First-principles data

We ran PBEsol+DMFT on Lu substituting for Ti in MoSi2-type Ti2Pd in I4/mmm (1 in 18) and found that its largest lasting moment of a d shell in the paramagnet is 0.116 μB and its largest instantaneous moment of a d shell is 1.672 μB.
We ran HSE06 on C7H12N2O2 in No. 2 and found that its theoretical band gap is 6.14 eV.